First-principles data

Task: estimate the r²SCAN+rVV10 result for amorphous Hf59Al41 oxide (remark: a learned potential made the glass).
Answer: minimum thermal conductivity at 300 K (Cahill-Pohl model) 1.0 W m⁻¹ K⁻¹, high-temperature limit of the Cahill-Pohl minimum thermal conductivity 1.2 W m⁻¹ K⁻¹, P-wave velocity V<sub>P</sub> 5.30 km/s and shear sound velocity 2.78 km/s

Task: estimate the r²SCAN+rVV10 result for amorphous Sb20Ge14Se50S16 (remark: a learned potential made the glass; its conductivities tend to be high).
Answer: minimum thermal conductivity at 300 K (Cahill-Pohl model) 0.27 W m⁻¹ K⁻¹, high-temperature limit of the Cahill-Pohl minimum thermal conductivity 0.27 W m⁻¹ K⁻¹, P-wave velocity V<sub>P</sub> 2.26 km/s and shear sound velocity 1.20 km/s

Task: estimate the r²SCAN+rVV10 result for amorphous indium zinc oxide (Zn/(In+Zn) = 0.19) (remark: a learned potential made the glass).
Answer: minimum thermal conductivity at 300 K (Cahill-Pohl model) 0.90 W m⁻¹ K⁻¹, high-temperature limit of the Cahill-Pohl minimum thermal conductivity 1.0 W m⁻¹ K⁻¹, P-wave velocity V<sub>P</sub> 5.01 km/s and shear sound velocity 2.48 km/s

Task: estimate the r²SCAN+rVV10 result for a-Hf<sub>0.64</sub>Al<sub>0.36</sub>O<sub>1.82</sub> (remark: a learned potential made the glass).
Answer: minimum thermal conductivity at 300 K (Cahill-Pohl model) 1.0 W m⁻¹ K⁻¹, high-temperature limit of the Cahill-Pohl minimum thermal conductivity 1.1 W m⁻¹ K⁻¹, P-wave velocity V<sub>P</sub> 5.11 km/s and shear sound velocity 2.72 km/s